Calculated properties

formula & symmetry & system & expt. & functional & result \\
\hline
gallium(II) sulfide & R3m, no. 160 & - & GaS (P63/mmc): smallest direct gap 2.83 eV (single crystal, 298 K, E0 reflection peak at zone centre, possibly excitonic, same for both polarizations) & r2SCAN0 & calculated minimum vertical band gap 3.715 eV \\
Al2STe2 & Imm2, no. 44 & - & - & HSE06 hybrid DFT & calculated minimum vertical band gap 3.450 eV; directionally averaged hole effective mass (harmonic mean) 0.579 mₑ \\
ordered MgSe0.5Te0.5 & I-42d, no. 122 & (100) biaxial strain, ε = +1.5% & - & evGW0@PBEsol & calculated minimum vertical band gap 3.596 eV \\
Sn2Ge3SiN8 & R3m, no. 160 & under uniaxial strain of -1.5% in the [0001] direction & - & r2SCANh & calculated minimum vertical band gap 2.876 eV \\